DFT results

Calculations on Ti3TeS5 (space group P3m1) with HSE yield a computed E_g of 0.00 eV.